We ran SevenNet-0 (machine-learned potential) on L12 Ni₃Pd [Pm-3m] and found that its unit-cell volume is 48.23 Å³, its number of atoms in the cell is 4 and its volume per atom is 12.06 Å³.
When V₅W₃O₂₀ [P1] is calculated with r²SCAN+U, the volume of the conventional unit cell (Z = 1) is 355.0 Å³.
We ran DFT (r2SCAN) on Ba2ThO4 [C2/m] and found that its volume of the conventional unit cell (28 atoms) is 563.6 Å³.
We ran r²SCAN+SOC on SrCu₂Si [P6₃/mmc] and found that its unit cell volume is 156.2 Å³ and its number of formula units Z is 2.